Calculated properties

## PtZrPb$_3$S$_7$ in No. 107
PBEsol results
cell volume V: 560.5 Å³
number of formula units Z: 2
volume per atom: 23.35 Å³

## In$_3$Ag$_5$Ba$_2$ in No. 72
r²SCAN results
cell volume V (Z = 4): 1054 Å³
volume per atom: 26.36 Å³

## Mg3LuSc2 in P-3m1
rev-vdW-DF2 results
remark: doubtful: the cell isn't fully relaxed
cell volume V: 143.6 Å³
number of atoms in the cell: 6

## Ba2Ga in C2/m
optB86b-vdW results
cell volume V: 525.7 Å³
number of formula units Z: 4

## ZrNbTe4 in C2/m
rVV10 results
cell volume V (Z = 2): 353.1 Å³

## α′-InAg$_3$
r²SCAN results
cell volume V: 73.56 Å³
number of formula units Z: 1
volume per atom: 18.39 Å³

## double perovskite IrMgEu$_2$O$_6$
r²SCAN results
cell volume V: 237.6 Å³
number of formula units Z: 2

## AlAgSc in No. 38
SOGGA results
cell volume V (6 atoms): 109.2 Å³

## MoSi2-type ZnTi$_2$
rev-vdW-DF2 results
cell volume V: 95.88 Å³
number of formula units Z: 2

## Ti6O in P-31m
PET-MAD-S 1.6 (machine-learned potential) results
cell volume V: 107.6 Å³
number of atoms in the cell: 7
volume per atom: 15.37 Å³

## cubic BiRb$_3$
r²SCAN+rVV10 results
cell volume V (16 atoms): 703.4 Å³

## Al4NAs2P in Pmm2
MACE-MPA-0 (machine-learned potential) results
cell volume V: 150.3 Å³
number of formula units Z: 1
volume per atom: 18.79 Å³

## TiAl5 in P-62m
EAM (force field) results
cell volume V (6 atoms): 101.3 Å³

## TaNbN2 in Pmc21
r²SCAN results
cell volume V: 103.0 Å³
number of formula units Z: 2

## Zr$_4$Hf$_3$N$_7$ in No. 12
LDA results
cell volume V: 320.1 Å³
number of formula units Z: 2
volume per atom: 11.43 Å³

## Ag2HfSSe2 in C2/m
MACE-MPA-0 (machine-learned potential) results
cell volume V (Z = 4): 584.9 Å³
volume per atom: 24.37 Å³

## Bi$_8$Ga$_{15}$RuP$_8$ in No. 5
r²SCAN+rVV10 results
cell volume V (64 atoms): 1589 Å³

## Cd$_2$PbS$_2$Se in No. 36
PBEsol results
cell volume V (Z = 4): 681.0 Å³

## Pb2HgSn3S6 in C2/m
HSE06 results
cell volume V (24 atoms): 622.8 Å³
volume per atom: 25.95 Å³

## NaRbS in No. 129
PBEsol results
cell volume V (Z = 2): 163.2 Å³

## Zn$_6$Cd$_2$S$_6$TeSe in No. 6
PET-OMat-S (machine-learned potential) results
cell volume V: 371.4 Å³
number of atoms in the cell: 16

## BeInN in No. 64
r²SCAN results
cell volume V: 321.2 Å³
number of atoms in the cell: 24

## V$_3$TlO$_8$ in No. 11
r²SCAN results
cell volume V: 338.6 Å³
number of formula units Z: 2

## BeK$_2$O$_2$ in No. 139
HSEsol results
cell volume V (Z = 2): 177.2 Å³
volume per atom: 17.72 Å³

## NiTi$_4$Sb$_4$ in No. 12
r²SCAN results
cell volume V (36 atoms): 725.8 Å³

## VCs$_2$SbSeS$_4$ in No. 62
r²SCAN+rVV10 results
cell volume V (36 atoms): 1219 Å³
volume per atom: 33.87 Å³

## TaBO4 in I41/amd
r²SCAN results
cell volume V: 212.2 Å³
number of atoms in the cell: 24

## Rh$_2$O$_3$ (rhodium(III) oxide) in No. 167
BEEF-vdW results
cell volume V (hexagonal axes): 332.1 Å³
number of atoms in the cell: 30

## FeTlBr$_3$ in No. 62
r²SCAN+U+rVV10 results
cell volume V (Z = 4): 550.8 Å³

## AuGaSiSe4 in I-4
r²SCAN results
cell volume V: 349.7 Å³
number of atoms in the cell: 14

## ZrTi3PdAu in I4/mmm
r²SCAN+SOC results
cell volume V (24 atoms): 418.9 Å³

## Na$_4$Ru(NO$_2$)$_6$·H$_2$O in No. 15
r²SCAN results
cell volume V (104 atoms): 1221 Å³
volume per atom: 11.74 Å³